Calculated properties

We ran r2SCAN+rVV10 on C₁₂H₁₃CdI₂N₅ (P-1) and found that its formation energy is -0.07 eV atom⁻¹.
When ZnGa2Te4 (Pc) is calculated with r2SCAN+rVV10, the formation energy is -0.44 eV atom⁻¹.
We ran MACE-MPA-0 (machine-learned potential) on SrIn2O4 (C2) and found that its formation energy is -2.01 eV atom⁻¹.
We ran r²SCAN on intermetallic La₄PtAgAu₂ (R-3m) and found that its formation energy is -0.79 eV atom⁻¹.
We ran PET-OMat-S (machine-learned potential) on Ga₄NAs₂P (R3m) and found that its formation energy is -0.18 eV atom⁻¹.
When the bismuth molybdenum oxide BiMoO₄ (Pnna) is calculated with r²SCAN, the formation energy is -1.78 eV atom⁻¹.
When C15 HfZn2 (Fd-3m) is calculated with optB86b-vdW, the formation energy is -0.23 eV atom⁻¹.
We ran r²SCAN on intermetallic La₃Pt₈Zn (R3m) and found that its formation energy is -1.02 eV atom⁻¹.
When the lutetium scandium oxide Lu₁₅ScO₂₄ (C2) is calculated with r²SCAN, the formation energy is -3.86 eV atom⁻¹.
When BAl₄P₄As (I-4) is calculated with GGA-PBEsol, the formation energy is -0.42 eV atom⁻¹.
When HgCdOSe (Pca2₁) is calculated with r²SCAN, the formation energy is -0.63 eV atom⁻¹.
When Ag₄GeO₄ (silver orthogermanate) (P-1) is calculated with r²SCAN, the formation energy is -0.70 eV atom⁻¹.
We ran r2SCAN+rVV10 on intermetallic Ba₂AuBi₂ (C2/m) and found that its formation energy is -0.93 eV atom⁻¹.
When ordered CdSe₀.₇₅Te₀.₂₅ (Cm) is calculated with MACE-MPA-0 (machine-learned potential), the formation energy is -0.59 eV atom⁻¹.
When the barium bismuth vanadium nitride Ba₂BiVN₄ (P4mm) is calculated with rev-vdW-DF2, the formation energy is -0.53 eV atom⁻¹.
When the hafnium tungsten oxide HfWO₄ (P2/c) is calculated with r²SCAN, the formation energy is -2.77 eV atom⁻¹.
We ran r²SCAN on the lanthanum chromium cobalt silicide LaCrCo₈Si₄ (I4/mcm) and found that its formation energy is -0.34 eV atom⁻¹.
We ran r²SCAN on intermetallic Zr₅In₇Ga₅Sn₃ (I4/m) and found that its formation energy is -0.32 eV atom⁻¹.
We ran r²SCAN on Tl7Te5 (C2/m) and found that its formation energy is -0.28 eV atom⁻¹.
We ran GGA-PBEsol on Pb₄MnSe₄Te (I-4) and found that its formation energy is -0.38 eV atom⁻¹.
We ran r2SCAN+rVV10 on the francium vanadium selenide Fr₂VSe₃ (Cmcm) and found that its formation energy is -1.23 eV atom⁻¹.
We ran HSE on Ge₃Pb₄C₅ (P3m1) (remark: doubtful: it includes the strain energy of another functional's geometry) and found that its formation energy is 1.06 eV atom⁻¹.
We ran r2SCAN+rVV10 on ScH₂I₃ (P6₃/mmc) and found that its formation energy is -0.91 eV atom⁻¹.
We ran r²SCAN on the scandium yttrium gallium nitride Sc₃YGaN₅ (Imm2) and found that its formation energy is -1.70 eV atom⁻¹.